When F4GeMn (C2/c, No. 15) is calculated with r2SCAN+U shifted to the HSE06 gap, the long-wavelength refractive index is 1.68, the ion-clamped dielectric constant is 2.84, the index of refraction n for 589 nm light is 1.71, the optical birefringence (λ → ∞) is 0.023, the birefringence (λ = 589 nm) is 0.024 and the Abbe number is 35.

We ran r2SCAN+rVV10 shifted to the HSE06 gap on C20H13ClO2S (P-1, No. 2) and found that its long-wavelength refractive index is 1.91, its ion-clamped dielectric constant is 3.66, its index of refraction n for 589 nm light is 2.01, its optical birefringence (λ → ∞) is 0.472, its birefringence (λ = 589 nm) is 0.604 and its Abbe number is 11.

When CaPbCdO2Cl2 (Cm) is calculated with r2SCAN shifted to the HSE06 gap, the long-wavelength refractive index is 1.97, the ion-clamped dielectric constant is 3.89, the index of refraction n for 589 nm light is 2.03, the optical birefringence (λ → ∞) is 0.054, the birefringence (λ = 589 nm) is 0.058 and the Abbe number is 24.

When silver palladium fluoride (Ag3PdF6) (Fmmm, No. 69) is calculated with r2SCAN shifted to the HSE06 gap, the long-wavelength refractive index is 2.25, the ion-clamped dielectric constant is 5.05, the optical birefringence (λ → ∞) is 1.064, the birefringence (λ = 589 nm) is 1.824, the direct optical absorption onset E_onset at 1 μm⁻¹ is 1.91 eV and the computed E_onset − Eg is 0.15 eV.

We ran r2SCAN+rVV10 shifted to the HSE06 gap on C9H9CuNO2S (P-1, No. 2) and found that its long-wavelength refractive index is 1.98, its ion-clamped dielectric constant is 3.93, its index of refraction n for 589 nm light is 2.14, its optical birefringence (λ → ∞) is 0.673, its birefringence (λ = 589 nm) is 0.928 and its direct optical absorption onset E_onset at 1 μm⁻¹ is 2.71 eV.

When GaPSSi (P3m1, No. 156) is calculated with r2SCAN+rVV10 shifted to the HSE06 gap, the long-wavelength refractive index is 2.73, the ion-clamped dielectric constant is 7.44, the index of refraction n for 589 nm light is 2.94, the optical birefringence (λ → ∞) is 0.174, the birefringence (λ = 589 nm) is 0.182 and the direct optical absorption onset E_onset at 1 μm⁻¹ is 2.80 eV.

We ran r2SCAN+rVV10 shifted to the HSE06 gap on BaLaAlTe4 (P21/m) and found that its long-wavelength refractive index is 2.71, its ion-clamped dielectric constant is 7.34, its index of refraction n for 589 nm light is 3.06, its optical birefringence (λ → ∞) is 0.050, its birefringence (λ = 589 nm) is 0.140 and its direct optical absorption onset E_onset at 1 μm⁻¹ is 2.34 eV.

We ran r2SCAN+rVV10 shifted to the HSE06 gap on thallium indium bromide (TlIn4Br5) (Immm, No. 71) and found that its long-wavelength refractive index is 2.42, its ion-clamped dielectric constant is 5.88, its index of refraction n for 589 nm light is 2.71, its optical birefringence (λ → ∞) is 0.004, its birefringence (λ = 589 nm) is 0.002 and its direct optical absorption onset E_onset at 1 μm⁻¹ is 1.75 eV.

We ran r2SCAN+rVV10 shifted to the HSE06 gap on rubidium plutonium bromide (RbPu2Br6) (P-31m, No. 162) and found that its long-wavelength refractive index is 2.35, its ion-clamped dielectric constant is 5.54, its index of refraction n for 589 nm light is 1.88, its optical birefringence (λ → ∞) is 1.294, its birefringence (λ = 589 nm) is 0.221 and its direct optical absorption onset E_onset at 1 μm⁻¹ is 0.65 eV.

We ran r2SCAN+rVV10 shifted to the HSE06 gap on LiAg2CeCl8 (P2/m) and found that its long-wavelength refractive index is 3.61, its ion-clamped dielectric constant is 13.0, its index of refraction n for 589 nm light is 1.72, its optical birefringence (λ → ∞) is 3.153, its birefringence (λ = 589 nm) is 0.591 and its direct optical absorption onset E_onset at 1 μm⁻¹ is 0.33 eV.

We ran r2SCAN+U+rVV10 shifted to the HSE06 gap on strontium vanadium bromide (Sr3VBr8) (C222, No. 21) and found that its long-wavelength refractive index is 1.71, its ion-clamped dielectric constant is 2.91, its index of refraction n for 589 nm light is 1.73, its optical birefringence (λ → ∞) is 0.018, its birefringence (λ = 589 nm) is 0.020 and its Abbe number is 37.

When SrB2S4 (I4/m) is calculated with r2SCAN shifted to the HSE06 gap, the long-wavelength refractive index is 2.20, the ion-clamped dielectric constant is 4.86, the index of refraction n for 589 nm light is 2.28, the optical birefringence (λ → ∞) is 0.147, the birefringence (λ = 589 nm) is 0.165 and the Abbe number is 23.